SrNiPdO4 [Imma]; r2SCAN+U; site-resolved magnetic moment (Ni): 1.69 μ_B
Pd₄Pt₄Au [I4/mmm]; DFT (r2SCAN); site-resolved magnetic moment (Pd): 0.33 μ_B; site-resolved magnetic moment (Pt): 0.39 μ_B; site-resolved magnetic moment (Au): 0.08 μ_B